- Zr5Os3N [P63/mcm, no. 193]: a learned potential, quasi-harmonic to first order, on a structure that the potential relaxed and DFT didn't α_c (300 K, MLIP) 6.9 ppm/°C
- ordered ScIn0.5Al0.5 [Fm-3m, no. 225]: a learned potential, quasi-harmonic to first order, on a structure that the potential relaxed and DFT didn't α_c (300 K, MLIP) 14.9 ppm/°C
- Th4Pa3Ru3 [P63mc, no. 186]: PET-OMat, quasi-harmonic to first order, on a structure that the potential relaxed and DFT didn't α_c (300 K, MLIP) 7.1 ppm/°C
- LaNiSi [P213, no. 198]: a learned potential, quasi-harmonic to first order, on a structure that the potential relaxed and DFT didn't α_c (300 K, MLIP) 9.0 ppm/°C